Simulation summary

cubic RhFe7 (No. 229) by r²SCAN → net magnetic moment μ 2.51 μB/atom